* Na2UO4 (Pbam), at 300 K: DFT-r2SCAN phonon thermal conductivity along the a axis 2.2 W/(m·K), κL,b 2.2 W/(m·K), lattice thermal conductivity along the c axis 7.8 W/(m·K)